First-principles data

Formula  Space group  Method  Cell volume V (Z = 4) [Å³]
Na2SnS3  C2/m  r²SCAN+rVV10  501.1
monoclinic LaTaO4  P21/c  DFT-r2SCAN  328.1